Computed values

| formula | space group | theory | result |
|---|---|---|---|
| HfTi$_{2}$Zn$_{3}$ | #123 | r2SCAN | E$_{hull}$ 29 meV/atom; crystal binding energy relative to isolated atoms 3.59 eV per atom; DOS at the Fermi level 0.24 per eV per atom; bare Sommerfeld coefficient 3.36 mJ/(mol K²); crystallographic density D$_{x}$ 8.12 g/cm3; E$_{form}$ (SOC) -0.229 eV per atom |
| Sc$_{4}$Rh$_{3}$Ag | #123 | r2SCAN | E$_{hull}$ 2 meV/atom; crystal binding energy relative to isolated atoms 5.28 eV per atom; DOS at the Fermi level 0.41 per eV per atom; bare Sommerfeld coefficient 7.76 mJ/(mol K²); crystallographic density D$_{x}$ 7.11 g/cm3 |
| YPt$_{9}$Al$_{2}$ | #123 | r2SCAN | E$_{hull}$ 23 meV/atom; crystal binding energy relative to isolated atoms 6.02 eV per atom; DOS at the Fermi level 0.62 per eV per atom; bare Sommerfeld coefficient 17.5 mJ/(mol K²); crystallographic density D$_{x}$ 16.89 g/cm3; E$_{form}$ (SOC) -0.786 eV per atom |
| Sr$_{2}$RhZrO$_{6}$ | #12 | r2SCAN | E$_{hull}$ 0.0 meV/atom; crystal binding energy relative to isolated atoms 5.91 eV per atom; DOS at the Fermi level 0.38 per eV per atom; bare Sommerfeld coefficient 8.9 mJ/(mol K²); crystallographic density D$_{x}$ 5.98 g/cm3 |
| Y$_{2}$Mg$_{3}$Rh$_{2}$ | #12 | r2SCAN | E$_{hull}$ 52 meV/atom; crystal binding energy relative to isolated atoms 3.98 eV per atom; DOS at the Fermi level 0.54 per eV per atom; bare Sommerfeld coefficient 8.89 mJ/(mol K²); crystallographic density D$_{x}$ 5.06 g/cm3 |
| Pd$_{5}$SbTe | #123 | r2SCAN | E$_{hull}$ 66 meV/atom; crystal binding energy relative to isolated atoms 3.94 eV per atom; DOS at the Fermi level 0.57 per eV per atom; bare Sommerfeld coefficient 9.38 mJ/(mol K²); crystallographic density D$_{x}$ 10.38 g/cm3; E$_{form}$ (SOC) -0.315 eV per atom |
| CoPtGe$_{2}$ | #26 | r2SCAN | E$_{hull}$ 8 meV/atom; crystal binding energy relative to isolated atoms 4.85 eV per atom; DOS at the Fermi level 0.17 per eV per atom; bare Sommerfeld coefficient 1.60 mJ/(mol K²); crystallographic density D$_{x}$ 11.38 g/cm3; E$_{form}$ (SOC) -0.290 eV per atom |
| Sc$_{2}$Co$_{3}$Ir | #194 | r2SCAN | E$_{hull}$ 26 meV/atom; crystal binding energy relative to isolated atoms 5.38 eV per atom; DOS at the Fermi level 0.49 per eV per atom; bare Sommerfeld coefficient 6.90 mJ/(mol K²); crystallographic density D$_{x}$ 8.84 g/cm3; E$_{form}$ (SOC) -0.486 eV per atom |
| Sr$_{6}$Rh$_{2}$Ag | #162 | r2SCAN | E$_{hull}$ 54 meV/atom; crystal binding energy relative to isolated atoms 2.89 eV per atom; DOS at the Fermi level 0.60 per eV per atom; bare Sommerfeld coefficient 12.60 mJ/(mol K²); crystallographic density D$_{x}$ 3.98 g/cm3 |
| Sc$_{2}$Pt$_{2}$Sn | #127 | r2SCAN | E$_{hull}$ 35 meV/atom; crystal binding energy relative to isolated atoms 5.69 eV per atom; DOS at the Fermi level 0.51 per eV per atom; bare Sommerfeld coefficient 6.00 mJ/(mol K²); crystallographic density D$_{x}$ 10.46 g/cm3; E$_{form}$ (SOC) -1.134 eV per atom |
| La$_{2}$Rh$_{4}$SnAs$_{3}$ | #115 | r2SCAN | E$_{hull}$ 72 meV/atom; crystal binding energy relative to isolated atoms 5.12 eV per atom; DOS at the Fermi level 0.73 per eV per atom; bare Sommerfeld coefficient 17.2 mJ/(mol K²); crystallographic density D$_{x}$ 8.90 g/cm3; E$_{form}$ (SOC) -0.968 eV per atom |
| Ca3Y2ScSe6 | C2/m | r2SCAN | E$_{hull}$ 33 meV/atom; crystal binding energy relative to isolated atoms 4.91 eV per atom; DOS at the Fermi level 0.41 per eV per atom; bare Sommerfeld coefficient 11.5 mJ/(mol K²); crystallographic density D$_{x}$ 4.68 g/cm3 |